MoWCoNi (P4/mmm), 2 + 2 superlattice by DFT (r2SCAN) (remark: doubtful) -> μ_orb of the most magnetic element 0.061 μ_B